First-principles data

| Compound | Symmetry | Functional | Remark | Result |
|---|---|---|---|---|
| TiCoCu | I4mm | GGA-PBEsol | - | unit cell volume (6 atoms) 73.79 Å³ |
| antifluorite Rb<sub>2</sub>Te | Fm-3m, cubic | GGA-PBE | - | unit cell volume 636.4 Å³; number of formula units Z 4 |
| trigonal PdInNiSn<sub>2</sub> | P3m1, trigonal | rMS-RPBEl | - | cell volume 97.57 Å³; number of atoms in the cell 5; volume per atom 19.51 Å³ |
| rhombohedral AlSc<sub>2</sub>Ga<sub>2</sub>N<sub>5</sub> | R-3m, rhombohedral | PET-OMAD-S (machine-learned potential) | - | cell volume (hexagonal axes) 296.7 Å³; number of atoms in the cell 30 |
| tetragonal CsNaHfF<sub>6</sub> | P4/nmm, tetragonal | r²SCAN | - | volume of the unit cell 347.9 Å³; number of atoms in the cell 18; volume per atom 19.33 Å³ |
| KRbNa2S2 | P4mm | PET-OMAD-S+D3(BJ) (machine-learned potential) | - | unit cell volume 148.4 Å³; number of formula units Z 1; volume per atom 24.73 Å³ |
| hexagonal PbSe | P6<sub>3</sub>mc, hexagonal | GFN1-xTB (tight binding) | doubtful: it relaxed to a cell whose proportions differ from the given one's by over 8% | unit-cell volume (8 atoms) 233.1 Å³ |
| tetragonal CdPb<sub>4</sub>S<sub>3</sub>Se<sub>2</sub> | I4/mmm, tetragonal | GGA-PBEsol | - | unit cell volume 517.7 Å³; number of formula units Z 2 |
| Mn2AlB2 MAB phase | Cmmm | GGA-PBE | - | cell volume (Z = 2) 90.66 Å³ |
| monoclinic VCl<sub>4</sub> | P2/c, monoclinic | r²SCAN+U+rVV10 | - | volume of the conventional unit cell (10 atoms) 236.2 Å³; volume per atom 23.62 Å³ |
| monoclinic Lu<sub>2</sub>NiO<sub>4</sub> | P2<sub>1</sub>, monoclinic | r²SCAN+U | - | volume of the unit cell (28 atoms) 327.0 Å³ |
| monoclinic MgBiSbF<sub>8</sub> | Cm, monoclinic | HSE06+D3(BJ) | - | cell volume V (22 atoms) 309.1 Å³; volume per atom 14.05 Å³ |
| orthorhombic In<sub>3</sub>GaTe<sub>2</sub>Se<sub>2</sub> | F222, orthorhombic | WC | - | unit cell volume 876.6 Å³; number of atoms in the cell 32; volume per atom 27.39 Å³ |
| trigonal Na<sub>4</sub>(N<sub>3</sub>)I<sub>3</sub> | P-3m1, trigonal | GGA-PBE | - | volume of the unit cell (Z = 1) 335.6 Å³; volume per atom 33.56 Å³ |
| wurtzite-stannite Ag<sub>2</sub>HgSnSe<sub>4</sub> | - | r²SCAN | - | unit cell volume (16 atoms) 450.9 Å³ |
| tetragonal Zr<sub>4</sub>Pd<sub>4</sub>In<sub>2</sub>BiSb | I-4, tetragonal | HSE06 | - | conventional cell volume (24 atoms) 517.1 Å³ |
| BaSr2HfSn2O9 | P3m1 | GGA-PBEsol | - | unit cell volume (Z = 1) 205.8 Å³; volume per atom 13.72 Å³ |
| cubic Cs<sub>2</sub>LiScCl<sub>6</sub> | Fm-3m, cubic | r²SCAN+rVV10 | - | unit cell volume 1054 Å³; number of formula units Z 4 |
| cubic Mn<sub>4</sub>Co<sub>8</sub>Ge<sub>3</sub>P | Pm-3m, cubic | r²SCAN | - | cell volume V 185.0 Å³; number of formula units Z 1 |
| orthorhombic La<sub>2</sub>RuGe | Amm2, orthorhombic | PET-OMat-S (machine-learned potential) | - | unit cell volume 205.1 Å³; number of formula units Z 2 |
| trigonal MgZn<sub>2</sub>P<sub>2</sub> | P-3m1, trigonal | r²SCAN+rVV10 | - | unit-cell volume (5 atoms) 85.30 Å³ |
| tetragonal In<sub>2</sub>BC<sub>2</sub> | I4/mmm, tetragonal | MS-B86bl | - | unit cell volume (10 atoms) 136.7 Å³ |
| orthorhombic BaAg<sub>2</sub>SiO<sub>3</sub>Se | Cmm2, orthorhombic | GGA-PBEsol | - | unit cell volume (Z = 4) 559.2 Å³ |
| tetragonal Tl<sub>2</sub>ZnSnTe<sub>4</sub> | I-42m, tetragonal | HSE06 | - | volume of the conventional unit cell 524.2 Å³; number of formula units Z 2 |
| K2CuGa3Se6 | C2/c | GGA-PBE | - | cell volume V (96 atoms) 2632 Å³; volume per atom 27.42 Å³ |
| antifluorite PtK2Cl6 | - | GGA-PBE | - | unit cell volume 1003 Å³; number of formula units Z 4; volume per atom 27.86 Å³ |
| orthorhombic WMoRu<sub>2</sub> | Cmmm, orthorhombic | PET-OMAD-S (machine-learned potential) | - | unit cell volume 115.6 Å³; number of formula units Z 2 |
| tetragonal BaSr<sub>4</sub>Ca<sub>5</sub> | P4/mmm, tetragonal | r²SCAN | - | cell volume V 504.8 Å³; number of formula units Z 1 |
| monoclinic Sb<sub>2</sub>Ga<sub>2</sub>S<sub>5</sub>Se | C2, monoclinic | HSE06 | - | cell volume (20 atoms) 533.6 Å³ |
| rhombohedral GaIn<sub>3</sub>O<sub>6</sub> | R3, rhombohedral | GGA-PBEsol | - | cell volume (hexagonal axes) 358.3 Å³; number of formula units Z 3 |
| BaTiN2 | P4/nmm | WC | - | volume of the unit cell (8 atoms) 125.4 Å³ |
| tetragonal LaNiGe<sub>3</sub> | I4mm, tetragonal | PET-OMAD-S (machine-learned potential) | - | conventional cell volume 182.6 Å³; number of atoms in the cell 10 |